DFT results

| crystal | symmetry | case | expt. | theory | remark | result |
|---|---|---|---|---|---|---|
| LuMg₂MnH₈ | No. 164 | - | - | r²SCAN | - | energy above hull (E_hull) 37 meV/atom; E_coh per atom 2.84 eV atom⁻¹; mass per unit volume 4.84 g cm⁻³ |
| Sr₂Ag₃Sn₄Ge | No. 115 | - | - | r²SCAN | - | volume-specific absorption cross-section σ_abs/V of a small sphere in H₂O (400–700 nm) 17 μm²/μm³; volume-specific absorption cross-section σ_abs/V of a small sphere in H₂O (700–1350 nm) 6.0 μm²/μm³ |
| amorphous HfSiO₄ covered by crystalline NiRu, with 2 interfacial O atoms per nm² | - | - | - | r2SCAN with HSE06 band edges | a learned potential made the glass; doubtful | p-type Schottky barrier 3.455 eV |
| YbRhSn | P-62m | - | - | r²SCAN | - | modulus of rigidity (G) 32.2 GPa; Young's modulus of elasticity 87.3 GPa; Poisson's ratio (μ) 0.36; mass per unit volume 10.5 g cm⁻³; B 101 GPa; universal anisotropic index 0.82 |
| RbNaMgO₂ | No. 15 | - | - | r2SCAN+D3(BJ) | - | V/N 16 Å³ per atom |
| Ca₂NiRh₃Sb₄ | No. 115 | - | - | r²SCAN | - | colour parameter L* 73; color coordinate a* 1; CIELAB b* 11; colour coordinate C* (CIELAB) 12 |
| tantalum tetratelluride (TaTe₄) | No. 130 | T = 300 K | - | r2SCAN+rVV10 | - | median mean free path of heat carriers 74 nm; median group speed of heat-conducting phonon modes 2.0 km/s; median phonon lifetime (heat-carrying modes) 38 ps |
| AuBiOSe | P4/nmm | - | - | DFT-LDA | - | min. optical phonon freq. at Γ (imag. as negative) -75.54 1/cm |
| AuGaI3Br | P1 | - | - | r2SCAN+rVV10 | - | nearest-neighbour bond length d(Ga–Br) 2.31 Å; nearest-neighbour bond length d(Ga–I) 2.52 Å; nearest-neighbour bond length d(Au–I) 2.59 Å |
| PdAuCu₂In₈ | No. 139 | - | - | r²SCAN | doubtful: the k-mesh, or the interpolation on it, may be too coarse | cell length a 6.390 Å; c 12.77 Å |
| PdUCl6 | C2/m | - | - | r2SCAN+rVV10 | - | in-plane electron mass 1.7 m0; me* (DOS) 7.9 m0; Nc at room temperature 5.6e+20 cm^-3; energy offset of the next same-spin conduction band 0.00 eV; valence-band hole effective mass 7.0 m0; in-plane effective mass of holes 5.1 m0 |
| Bi₃InSn₂Se₈ | No. 12 | - | density = 6.954 g/cm³ (monoclinic, calculated from X-ray cell) | r2SCAN+rVV10 | - | modulus of rigidity (G) 20.1 GPa; Young's modulus of elasticity 50.7 GPa; Poisson's ratio (μ) 0.27; mass per unit volume 6.76 g cm⁻³; B 34.1 GPa; universal anisotropic index 0.82 |
| Sc₅SbTe₅ | No. 12 | - | - | r2SCAN+rVV10 | - | enthalpy of formation -1.4 eV atom⁻¹ |
| Eu₂TiF₈ | No. 12 | - | - | r²SCAN | - | per-atom electron population of the occupied F(2p) states 5.5; barycentre of the filled part of the F 2p band referenced to the Fermi energy -6.30 eV |
| Sr₃LaMn₂W₂O₁₂ | No. 1 | - | - | r2SCAN+U | - | highest lattice vibrational frequency 797 1/cm; phonon band center 303 1/cm; Debye temperature from the mean lattice vibrational frequency 582 K; widest phononic band gap 44 1/cm; ZPE 56.4 meV/atom; constant-volume specific heat capacity at 298 K 0.379 J/g·K |
| P-3m1 Sc2C(0001) on Fm-3m ThGe(100) | - | - | - | r2SCAN+rVV10 | - | work of separation 2.18 J m-2; smallest cross-interface atomic separation 2.77 Å; work function difference (Sc₂C minus ThGe) 0.279 eV |